First-principles data

Crystal; Symmetry; Functional; Result
Rb₃Li₂HgF₈; P3̄m1; r2SCAN; "energy above the convex hull 64 meV/atom; atomisation energy per atom 3.42 eV/atom; total DOS at the Fermi energy 0.60 per eV per atom; bare linear specific-heat coefficient γb 19.7 mJ/(mol K²); density ρ 4.34 g/cm³; formation enthalpy with spin-orbit coupling -2.499 eV/atom"
La₆Sb₂PSe₃; C2/m; r2SCAN+rVV10; "energy above the convex hull 25 meV/atom; atomisation energy per atom 5.51 eV/atom; total DOS at the Fermi energy 0.39 per eV per atom; bare linear specific-heat coefficient γb 11.0 mJ/(mol K²); density ρ 6.15 g/cm³; formation enthalpy with spin-orbit coupling -1.962 eV/atom"
Co7Ge4; P-6m2; r2SCAN; "energy above the convex hull 115 meV/atom; atomisation energy per atom 4.38 eV/atom; total DOS at the Fermi energy 0.64 per eV per atom; bare linear specific-heat coefficient γb 16.5 mJ/(mol K²); density ρ 8.66 g/cm³"
CaPt₄Si₂; P4₂/mnm; r2SCAN; "energy above the convex hull 50 meV/atom; atomisation energy per atom 5.80 eV/atom; total DOS at the Fermi energy 0.43 per eV per atom; bare linear specific-heat coefficient γb 7.07 mJ/(mol K²); density ρ 12.69 g/cm³; formation enthalpy with spin-orbit coupling -0.896 eV/atom"
MgNiRuP₂; I4̄m2; r2SCAN; "energy above the convex hull 77 meV/atom; atomisation energy per atom 4.49 eV/atom; total DOS at the Fermi energy 0.42 per eV per atom; bare linear specific-heat coefficient γb 4.95 mJ/(mol K²); density ρ 5.87 g/cm³"
TiTaCo₂; P4/mmm; r2SCAN; "energy above the convex hull 9 meV/atom; atomisation energy per atom 5.82 eV/atom; total DOS at the Fermi energy 0.70 per eV per atom; bare linear specific-heat coefficient γb 6.64 mJ/(mol K²); density ρ 10.35 g/cm³; formation enthalpy with spin-orbit coupling -0.302 eV/atom"
Sc₅Ni₂Ag; I4/mcm; r2SCAN; "energy above the convex hull 28 meV/atom; atomisation energy per atom 4.35 eV/atom; total DOS at the Fermi energy 0.85 per eV per atom; bare linear specific-heat coefficient γb 16.08 mJ/(mol K²); density ρ 4.82 g/cm³"
HfRhZn₂; Pmmn; r2SCAN; "energy above the convex hull 46 meV/atom; atomisation energy per atom 4.22 eV/atom; total DOS at the Fermi energy 0.35 per eV per atom; bare linear specific-heat coefficient γb 3.32 mJ/(mol K²); density ρ 11.13 g/cm³; formation enthalpy with spin-orbit coupling -0.535 eV/atom"
SrMg₂Ag₃; P6/mmm; r2SCAN; "energy above the convex hull 47 meV/atom; atomisation energy per atom 2.49 eV/atom; total DOS at the Fermi energy 0.41 per eV per atom; bare linear specific-heat coefficient γb 5.82 mJ/(mol K²); density ρ 5.59 g/cm³"
Y₄AuPTe₂; P2/m; r2SCAN+rVV10; "energy above the convex hull 73 meV/atom; atomisation energy per atom 5.20 eV/atom; total DOS at the Fermi energy 0.60 per eV per atom; bare linear specific-heat coefficient γb 11.20 mJ/(mol K²); density ρ 6.53 g/cm³; formation enthalpy with spin-orbit coupling -1.498 eV/atom"
MgZn; Pm3̄m; r2SCAN; "energy above the convex hull 55 meV/atom; atomisation energy per atom 1.66 eV/atom; total DOS at the Fermi energy 0.29 per eV per atom; bare linear specific-heat coefficient γb 1.36 mJ/(mol K²); density ρ 4.29 g/cm³"
BaSr19; P4/mmm; r2SCAN; "energy above the convex hull 7 meV/atom; atomisation energy per atom 1.80 eV/atom; total DOS at the Fermi energy 0.73 per eV per atom; bare linear specific-heat coefficient γb 34.6 mJ/(mol K²); density ρ 2.59 g/cm³"
SrAuBi; P6₃/mmc; r2SCAN+rVV10; "energy above the convex hull 0.0 meV/atom; atomisation energy per atom 3.60 eV/atom; total DOS at the Fermi energy 0.04 per eV per atom; bare linear specific-heat coefficient γb 0.24 mJ/(mol K²); density ρ 9.33 g/cm³; formation enthalpy with spin-orbit coupling -0.809 eV/atom"
HfZr₂N₃; P3̄m1; r2SCAN; "energy above the convex hull 40 meV/atom; atomisation energy per atom 7.28 eV/atom; total DOS at the Fermi energy 0.32 per eV per atom; bare linear specific-heat coefficient γb 4.50 mJ/(mol K²); density ρ 9.36 g/cm³; formation enthalpy with spin-orbit coupling -1.923 eV/atom"
Sb₃Te₂Se₂; C2/m; r2SCAN+rVV10; "energy above the convex hull 80 meV/atom; atomisation energy per atom 2.81 eV/atom; total DOS at the Fermi energy 0.39 per eV per atom; bare linear specific-heat coefficient γb 6.37 mJ/(mol K²); density ρ 6.05 g/cm³; formation enthalpy with spin-orbit coupling -0.122 eV/atom"
Ca₂AgAl; P2₁/m; r2SCAN; "energy above the convex hull 60 meV/atom; atomisation energy per atom 2.90 eV/atom; total DOS at the Fermi energy 0.62 per eV per atom; bare linear specific-heat coefficient γb 5.84 mJ/(mol K²); density ρ 3.20 g/cm³"